Calculated properties

ruthenium(11-20)/ML zirconium triselenide
functional: r2SCAN+rVV10 with HSE06 band edges
remark: the sheet didn't stay whole; this method failed a lab check: a barrier's change between two contacts, against spectra
n-type Schottky barrier height: 0.209 eV
p-type Schottky barrier height: 1.015 eV

Fm-3m zirconium dodecaboride (110) on top of Pnma gadolinium orthogallate (100)
functional: r2SCAN+rVV10 with HSE06 band edges
remark: this method failed a lab check: a barrier's change between two metals on one substrate; 4f levels left out
n-type Schottky barrier height: 1.56 eV
p-type Schottky barrier height: 4.27 eV

Pnma Ru<sub>2</sub>Si(001) on top of P6<sub>3</sub>/mmc gallium selenide (0001)
functional: r2SCAN+rVV10 with HSE06 band edges
remark: this method failed a lab check: a barrier's change between two metals on one substrate
n-type Schottky barrier height: 0.493 eV
p-type Schottky barrier height: 1.30 eV

Pm-3m YAg(110) on top of Fm-3m SnF<sub>3</sub>(110)
functional: r2SCAN+rVV10 with HSE06 band edges
remark: this method failed a lab check: a barrier's change between two metals on one substrate
n-type Schottky barrier height: 1.36 eV
p-type Schottky barrier height: 2.61 eV

P6<sub>3</sub>/mcm pentatitanium trisilicide (10-10) on top of P4<sub>2</sub>/mnm germanium dioxide (100)
functional: r2SCAN+rVV10 with HSE06 band edges
remark: this method failed a lab check: a barrier's change between two metals on one substrate
n-type Schottky barrier height: -0.13 eV
p-type Schottky barrier height: 3.88 eV

amorphous La0.6Al0.4O1.09N0.27 on 4H-SiC
functional: r2SCAN with hybrid band edges
remark: a learned potential made the glass; this method failed a lab check: barrier for electrons
conduction-edge offset (barrier for electrons): 0.438 eV

MgIn on SiGe(110)
functional: r2SCAN with HSE06 band edges
remark: this method failed its lab check
n-type Schottky barrier height: 0.70 eV
p-type Schottky barrier height: 0.33 eV

Ti3Au on Si(111)
functional: r2SCAN with HSE06 band edges
remark: this method failed its lab check
n-type Schottky barrier height: 0.23 eV
p-type Schottky barrier height: 0.89 eV

CaAl2 on O-terminated diamond(001)
functional: r2SCAN with HSE06 band edges
remark: this method failed its lab check
n-type Schottky barrier height: 4.56 eV
p-type Schottky barrier height: 0.74 eV

4H-SiC/a-Ge<sub>0.5</sub>Ta<sub>0.5</sub>O<sub>1.37</sub>N<sub>0.59</sub> interface
functional: r2SCAN with hybrid band edges
remark: a learned potential made the glass; this method failed a lab check: barrier for electrons
conduction-edge offset (barrier for electrons): 0.197 eV

RuAl(110) on Sc2O3(110) (bixbyite structure)
functional: r2SCAN+rVV10 with HSE06 band edges
n-type Schottky barrier height: 2.30 eV

rhenium trioxide/silicon(001) stack
functional: r2SCAN with HSE06 band edges
remark: this method failed its lab check
n-type Schottky barrier height: 0.35 eV
p-type Schottky barrier height: 0.77 eV

4H-SiC/a-B<sub>0.6</sub>Hf<sub>0.4</sub>O<sub>1.7</sub> interface
functional: r2SCAN with hybrid band edges
remark: a learned potential made the glass; this method failed a lab check: barrier for electrons
conduction-edge offset (barrier for electrons): 1.904 eV

Yb<sub>3</sub>Si<sub>5</sub>/aluminum phosphide (001) stack
functional: r2SCAN with HSE06 band edges
remark: this method failed a lab check: a barrier's change between two contacts on one III–V crystal; this method failed a lab check: a barrier's change between two nitrides or other such compounds on Si or Ge
n-type Schottky barrier height: 0.27 eV
p-type Schottky barrier height: 1.99 eV

Fm-3m nickel(100) on top of P2/c scandium tantalate (010)
functional: r2SCAN+rVV10 with HSE06 band edges
remark: this method failed a lab check: a barrier's change between two metals on one substrate
n-type Schottky barrier height: 1.62 eV
p-type Schottky barrier height: 4.17 eV

niobium/AlGaSb<sub>2</sub>(110) stack
functional: r2SCAN with HSE06 band edges
remark: this method failed a lab check: a barrier's change between two contacts on one III–V crystal; this method failed a lab check: a barrier's change between two nitrides or other such compounds on Si or Ge
n-type Schottky barrier height: 0.29 eV
p-type Schottky barrier height: 0.55 eV

tungsten mononitride/gallium nitride (10-10) stack
functional: r2SCAN with HSE06 band edges
remark: this method failed its lab check
n-type Schottky barrier height: 0.71 eV
p-type Schottky barrier height: 2.44 eV

Pm-3m PdCu3(100) on C2/c YNbO4(010)
functional: r2SCAN+rVV10 with HSE06 band edges
remark: this method failed a lab check: a barrier's change between two metals on one substrate
n-type Schottky barrier height: 0.92 eV
p-type Schottky barrier height: 4.26 eV

chromium(110) on a barium tungstate (101) substrate
functional: r2SCAN+rVV10 with HSE06 band edges
n-type Schottky barrier height: 1.02 eV

Sc on Ga2AsSb(001)
functional: r2SCAN with HSE06 band edges
remark: this method failed a lab check: a barrier's change between two contacts on one III–V crystal; this method failed a lab check: a barrier's change between two nitrides or other such compounds on Si or Ge
n-type Schottky barrier height: -0.166 eV
p-type Schottky barrier height: 0.578 eV

P6<sub>3</sub>/mmc AlTi<sub>4</sub>N<sub>3</sub>(0001) on top of P-4m2 InGaP<sub>2</sub>(100) [zincblende (110)]
functional: r2SCAN+rVV10 with HSE06 band edges
remark: this method failed a lab check: a barrier's change between two metals on one substrate
n-type Schottky barrier height: 0.62 eV
p-type Schottky barrier height: 1.16 eV

P63/mmc MnSb(10-10) on Fm-3m RbF(100)
functional: r2SCAN+rVV10 with HSE06 band edges
remark: this method failed a lab check: a barrier's change between two metals on one substrate
n-type Schottky barrier height: 4.19 eV
p-type Schottky barrier height: 3.55 eV

P4/mmm iron palladium (101) on top of Fdd2 palladium tetrafluoride (010)
functional: r2SCAN+rVV10 with HSE06 band edges
remark: this method failed a lab check: a barrier's change between two metals on one substrate
n-type Schottky barrier height: 0.50 eV
p-type Schottky barrier height: 2.46 eV

Cmcm LaRh(010) on top of C2/c yttrium orthosilicate (10-1)
functional: r2SCAN+rVV10 with HSE06 band edges
remark: this method failed a lab check: a barrier's change between two metals on one substrate
n-type Schottky barrier height: 1.86 eV
p-type Schottky barrier height: 4.70 eV

Fm-3m iridium(111) on top of P-3m1 neodymium oxysulfide (0001)
functional: r2SCAN+rVV10 with HSE06 band edges
remark: this method failed a lab check: a barrier's change between two metals on one substrate; 4f levels left out
n-type Schottky barrier height: 2.20 eV
p-type Schottky barrier height: 1.70 eV

YIn on GaN(10-10)
functional: r2SCAN with HSE06 band edges
remark: this method failed its lab check
n-type Schottky barrier height: 1.08 eV
p-type Schottky barrier height: 2.08 eV

ZrN on Ge(111)
functional: r2SCAN with HSE06 band edges
remark: this method failed its lab check
n-type Schottky barrier height: 0.28 eV
p-type Schottky barrier height: 0.37 eV

lutetium/cadmium selenide (0001) stack
functional: r2SCAN with HSE06 band edges
remark: this method failed a lab check: a barrier's change between two contacts on one III–V crystal; this method failed a lab check: a barrier's change between two nitrides or other such compounds on Si or Ge
n-type Schottky barrier height: -0.420 eV
p-type Schottky barrier height: 1.83 eV

YGa<sub>2</sub>/4H-SiC(0001) stack
functional: r2SCAN with HSE06 band edges
remark: this method failed its lab check
n-type Schottky barrier height: 1.29 eV
p-type Schottky barrier height: 1.84 eV

Ru<sub>2</sub>B<sub>3</sub>/AlGaN<sub>2</sub>(000-1) stack
functional: r2SCAN with HSE06 band edges
remark: this method failed its lab check
n-type Schottky barrier height: 1.66 eV
p-type Schottky barrier height: 2.52 eV

PdCu on AlGaN2(0001)
functional: r2SCAN with HSE06 band edges
remark: this method failed its lab check
n-type Schottky barrier height: 1.77 eV
p-type Schottky barrier height: 2.41 eV

zirconium nitride (100)/ML palladium diselenide
functional: r2SCAN+rVV10 with HSE06 band edges
remark: the sheet didn't stay whole; this method failed a lab check: a barrier's change between two contacts, against spectra
n-type Schottky barrier height: 1.01 eV
p-type Schottky barrier height: 1.24 eV